With HSE12s, we obtain for Ru2BC3 (space group Fmm2, #42) a cell volume V of 412.9 Å³ and a number of atoms in the cell of 48.
With PET-OMAD-S (machine-learned potential), we obtain for WC-type tantalum(IV) carbide (space group P-6m2, #187) a unit cell volume (Z = 1) of 22.64 Å³ and a volume per atom of 11.32 Å³.
With MACE-MPA-0 (machine-learned potential), we obtain for ZnMnSe2 (space group P-3m1, #164) a unit cell volume (4 atoms) of 79.45 Å³ and a volume per atom of 19.86 Å³.
With r²SCAN, we obtain for Cr2InSc3O12 (space group Amm2, #38) a cell volume V of 426.1 Å³ and a number of formula units Z of 2.
Calculations on B2PN (space group Amm2, #38) with rVV10 yield a unit cell volume of 101.9 Å³ and a number of formula units Z of 2.
With rVV10, we obtain for NbTe2Cl2 (space group C2/m) a unit cell volume of 550.8 Å³ and a number of formula units Z of 4.
Calculations on Cu2MgSiS4 (space group Pmn21, #31) with TM (remark: doubtful: the cell may not be fully relaxed) yield a volume of the unit cell (Z = 2) of 293.8 Å³.
With r2SCAN+rVV10, we obtain for Cu2RbI3 (space group Cmcm, #63) a unit cell volume of 793.7 Å³ and a number of formula units Z of 4.
With r²SCAN, we obtain for WIn2O3 (space group P-1, #2) a cell volume (72 atoms) of 1179 Å³.
With GGA-PBEsol, we obtain for MnTi2F9 (space group P-3m1, #164) a unit cell volume of 182.5 Å³ and a number of atoms in the cell of 12.
Calculations on BeZnSi2P4 (space group I-4) with r²SCAN yield a cell volume V of 284.6 Å³, a number of formula units Z of 2 and a volume per atom of 17.79 Å³.
With r²SCAN, we obtain for CoZn2CaTe4 (space group Cm, #8) a unit cell volume of 1757 Å³ and a number of formula units Z of 8.
With r2SCAN+rVV10, we obtain for C15H17NO2 (space group P-1) a unit cell volume (70 atoms) of 596.4 Å³ and a volume per atom of 8.520 Å³.
Calculations on scandium (space group R-3m, #166) with GGA-PBEsol yield a cell volume V (hexagonal axes) of 212.2 Å³, a number of atoms in the cell of 9 and a volume per atom of 23.58 Å³.
Calculations on InAlGaP2As (space group Cm, #8) with MACE-MPA-0 (machine-learned potential) yield a volume of the unit cell (24 atoms) of 564.0 Å³ and a volume per atom of 23.50 Å³.
With MACE-MPA-0 (machine-learned potential), we obtain for BiInO4 (space group P2/c, #13) a conventional cell volume (Z = 2) of 164.9 Å³.
With GGA-PBE, we obtain for gold (remark: doubtful) a unit cell volume of 72.78 Å³ and a number of atoms in the cell of 4.
Calculations on Nb5Sn3Ge (space group P63/mcm) with r²SCAN yield a volume of the unit cell of 336.8 Å³ and a number of atoms in the cell of 18.
Calculations on SnIn2AgAu4 (space group Pmm2, #25) with GGA-PBE yield a unit cell volume of 170.6 Å³ and a number of atoms in the cell of 8.
Calculations on Ni8PdAuSn2 (space group P-1) with PET-OMat-S (machine-learned potential) yield a cell volume (Z = 1) of 158.5 Å³.
Calculations on Co2VNbSb2 (space group P-4m2, #115) with MACE-MPA-0 (machine-learned potential) yield a cell volume V of 102.3 Å³ and a number of formula units Z of 1.
With CHGNet 0.3.0 (machine-learned potential), we obtain for α-PbF2 (space group Pnma) a conventional cell volume of 202.7 Å³ and a number of formula units Z of 4.
Calculations on In5P4Sb (space group Cm, #8) with HSE yield a cell volume of 546.7 Å³ and a number of formula units Z of 2.
Calculations on ScSeF (space group C2/m, #12) with SCAN+rVV10 yield a conventional cell volume (12 atoms) of 214.0 Å³.